Crystal	Symmetry	System	Functional	Result
SnO2(110)/PdSe(110) interface	-	-	r2SCAN+rVV10 with HSE06 band edges	valence offset (film less substrate) -1.96 eV; conduction offset (film less substrate) -0.01 eV
Y3Cu3SeS5	P31m, no. 157	-	PET-OMat-S (machine-learned potential)	bulk modulus 73 GPa
Hf6SnGeN2	Amm2	1 + 1 superlattice	r²SCAN	density of states within about 0.4 eV of the Fermi level 0.398 states/eV per atom
scandium aluminate perovskite	-	-	r²SCAN	electron density of states mass 7.6 m_e; effective density of conduction states at 300 K 5.3e+20 per cm³; distance to the next conduction band 0.00 eV; hole mass 1.6 m_e; hole density of states mass 2.2 m_e; effective density of valence states at 300 K 8.1e+19 per cm³
Ca2Ni3PdGe4	P-4m2	-	r²SCAN	permittivity at 633 nm (ε1) -8.2; permittivity at 633 nm (ε2) 11
Sc3BiSb2	C2/c, no. 15	-	r2SCAN+rVV10	states at the Fermi level per eV per atom of its element (Sc 3d) 0.20; states at the Fermi level per eV per atom of its element (Bi 6s) 0.001; states at the Fermi level per eV per atom of its element (Bi 6p) 0.090; states at the Fermi level per eV per atom of its element (Sb 5s) 0.001; states at the Fermi level per eV per atom of its element (Sb 5p) 0.074
Cr2Co5Ni4	C2/m, no. 12	-	r²SCAN	states at the Fermi level 0.88 per eV per atom
MgTiNi2Sn2	R3m, no. 160	-	r²SCAN	states at Fermi level with spin-orbit coupling 0.68 per eV per atom